Crystal, Space group, System, Theory, Result
KMnGa2(PO4)3·2H2O, C2/c, -, r2SCAN+U, K-site V_zz 2.06 ×10²¹ V/m²; K-site field-gradient asymmetry parameter 0.17; modulus of the potassium nuclear quadrupole coupling e²Qq/h 3.00 MHz; highest zero-field quadrupole resonance frequency of the K nuclei 1.51 MHz; Mn-site V_zz -3.41 ×10²¹ V/m²; Mn-site field-gradient asymmetry parameter 0.29
Sr6RhZn2, "P2_1/c, monoclinic", -, DFT (r2SCAN), magnetization 0.015 T; Fermi-level spin polarization -8 %
SrAg2V4O12(111) slab, "P4/nbm, tetragonal", "terminated by 2 O (out of 3 O) over half a layer of Ag, 2 O, O (out of 3 O) and 4 V, from the bulk band edges", DFT (r2SCAN), surface IP 6.91 eV
CaPtO3, Cmcm, holes, HSE06+SOC, Seebeck coefficient S at T = 300 K and doping concentration 1e+18 cm⁻³ 752 μV/K; Seebeck coefficient S at T = 300 K and doping concentration 1e+19 cm⁻³ 554 μV/K; Seebeck coefficient S at T = 300 K and doping concentration 1e+20 cm⁻³ 358 μV/K; Seebeck coefficient S at T = 300 K and doping concentration 1e+21 cm⁻³ 173 μV/K